DFT-r2SCAN gives Li3MoO3F3 (space group No. 146) a net magnetic moment of 0.00 μB/formula unit.
r2SCAN+rVV10 predicts that SrBe4SnO7 (space group No. 186) has a net magnetic moment of 0.00 μB/formula unit.